compound  symmetry  method  calculated electronic band gap [eV]
nickel stannate  R$\bar{3}$  r²SCAN+U  2.43